| crystal | space group | system | theory | remark | result |
|---|---|---|---|---|---|
| Be2Si2AsP3 | C2 | - | DFT-r2SCAN | - | energy above hull 4 meV/atom; cohesive energy 4.15 eV/atom; density 2.92 g/cm³ |
| trigonal EuCd2As2 | P-3m1, trigonal | - | r2SCAN+U | - | mean spins with what they induce (Eu) 6.99 μB |
| orthorhombic CoNi | Pmmn, orthorhombic | - | DFT-r2SCAN | - | quadrupole coupling size (Ni) 1.87 MHz; highest NQR line (Ni) 0.948 MHz |
| rhombohedral SbTlF6 | R-3, rhombohedral | - | AM05 | - | bulk modulus 8 GPa |
| Ba6Sc2Al4O15 | Cc | - | DFT-r2SCAN | - | electronic permittivity by r2SCAN 3.73 |
| cubic Rb2MgCdF6 | Fm-3m, cubic | - | DFT-PBEsol | - | bulk modulus 67 GPa |
| U3CrSb5 | P63/mcm | - | DFT-r2SCAN | - | mean Bader charge (U) 1.40 e; mean Bader charge (Cr) 0.74 e; mean Bader charge (Sb) -0.99 e |
| monoclinic HgHF3 | P21/c, monoclinic | - | r2SCAN shifted to the HSE06 gap | - | refractive index at 589 nm (nearly perpendicular to the bc plane) 1.59; refractive index at 589 nm (along b) 1.63; refractive index at 589 nm (at 9° from c) 1.72 |
| trigonal VCrGeC | P-3m1, trigonal | - | DFT-r2SCAN | - | shear modulus 102 GPa; Young's modulus 255 GPa; Poisson ratio 0.25; density 6.55 g/cm³; hydrostatic bulk modulus 171 GPa; universal anisotropy index 0.03 |
| Nb5MoMn4 | P4/mmm | - | DFT-r2SCAN | - | interband ε2 (3 eV) 26; interband ε2 (5 eV) 17 |
| orthorhombic CsSCN (cesium thiocyanate) | Pnma, orthorhombic | - | DFT-PBEsol | - | elastic constant C33 27.3 GPa; elastic constant C44 1.2 GPa; elastic constant C66 2.7 GPa |
| (110)-oriented tetragonal CaCd3Se4 surface | I-42m, tetragonal | - | r2SCAN+rVV10 | perhaps lowered by a distortion | surface energy 0.56 J/m² |
| tetragonal CuIn3P2S2 | P-4m2, tetragonal | evaluated at temperature T = 600 K | DFT-r2SCAN | - | cubic forces at classical thermal displacements percent of harmonic 28; four phonon percent of heat carrying phonons scattering 30; tunnelling percent of conductivity 4 |
| Y3IrZn3 | C2/m | - | DFT-r2SCAN | - | resistivity times mean free path along worst axis 36.6 ×10⁻¹⁶ Ω m² |
| monoclinic ordered Hf0.5Zr1.5S3 | C2/m, monoclinic | - | DFT-r2SCAN | - | interband ε2 (0.5 eV) 5.1; interband ε2 (0.75 eV) 8.2; interband ε2 (1 eV) 17; interband ε2 (1.25 eV) 15; interband ε2 (1.5 eV) 14; interband ε2 (2 eV) 5.5 |
| triclinic Li4CuP6O18 | P1, triclinic | - | r2SCAN+U | - | magnetisation 0.030 T |
| orthorhombic Lu2NiZn | Amm2, orthorhombic | - | DFT-r2SCAN | - | lowest optical phonon at the zone centre (negative if imaginary) 82.73 cm⁻¹ |
| hexagonal Cs2RuO3 | P-62c, hexagonal | - | r2SCAN+rVV10 | - | electrons per atom (filled shells, Cs 5p) 5.9; band centre from the valence band top (filled shells, Cs 5p) -8.14 eV; electrons per atom (filled shells, Ru 4d) 6.0; band centre from the valence band top (filled shells, Ru 4d) -3.32 eV; electrons per atom (filled shells, O 2p) 4.9; band centre from the valence band top (filled shells, O 2p) -3.49 eV |
| In2GeTe | I-42d | holes | r2SCAN + SOC | The undoped crystal's own electrons and holes change the coefficient by 10 μV/K or more up to 10¹⁸ per cm³ at 300 K, up to 10¹⁹ at 600 K and up to 10¹⁹ at 900 K, and the second set's often at heavier doping and lower temperature too. Those values, of which some even have their sign reversed, hang on the gap, and on giving electrons and holes the same relaxation time. r2SCAN usually makes a gap too narrow. HSE06 gives these bands a gap of 0.36 eV | highest power factor over relaxation time (with a coefficient of at least 100 microvolt per K, 300 K) 5.7 ×10¹⁰ W/(m K² s); highest power factor over relaxation time (with a coefficient of at least 100 microvolt per K, 600 K) 22 ×10¹⁰ W/(m K² s) |
| orthorhombic CaZn2Sb2 | Amm2, orthorhombic | tin incorporated on the antimony sublattice (Sn_Sb) (8-fold site), 1 out of 12 | SevenNet-0 (machine-learned potential) | doubtful: it relaxed to a cell whose proportions differ from the given one's by over 8% | substitution energy 0.51 eV |
| orthorhombic V2P (divanadium phosphide) | Pnma, orthorhombic | - | DFT-r2SCAN | - | plasma frequency 3.59 eV; rms Fermi velocity 3.11 ×10⁵ m/s; resistivity times mean free path 12.8 ×10⁻¹⁶ Ω m²; lowest plasma frequency 3.30 eV; highest plasma frequency 3.98 eV; resistivity times mean free path along best axis 10.6 ×10⁻¹⁶ Ω m² |
| monoclinic Sr2ScNbO6 | C2/m, monoclinic | mobile electrons | HSE06 + SOC | - | highest power factor over relaxation time (with a coefficient of at least 100 microvolt per K, 300 K) 22 ×10¹⁰ W/(m K² s) |
| Sc2RhGa5 | I4/mmm | - | DFT-r2SCAN | - | electrons per atom (filled shells, Sc 3d) 2.0; band centre from the Fermi level (filled shells, Sc 3d) -2.32 eV; electrons per atom (filled shells, Rh 4d) 8.4; band centre from the Fermi level (filled shells, Rh 4d) -2.44 eV; electrons per atom (filled shells, Ga 4s) 1.1; band centre from the Fermi level (filled shells, Ga 4s) -6.58 eV |
| monoclinic Mg2ZnTe3 | Cc, monoclinic | vacancy on the magnesium sublattice (V_Mg), lattice site 4a (0 0.08 0), growth environment most favourable for its incorporation | r2SCAN+rVV10 with HSE06 band edges | - | formation energy with Fermi level in mid gap 1.04 eV |